Simulation summary

Formula	Symmetry	Theory	Result
Ba16Se32SiTi7	Cm	HSEsol	unit cell volume (112 atoms) 3386 Å³; volume per atom 30.23 Å³
Sc3BiSe4TeS	Cm	rev-vdW-DF2	unit cell volume 514.1 Å³; number of formula units Z 2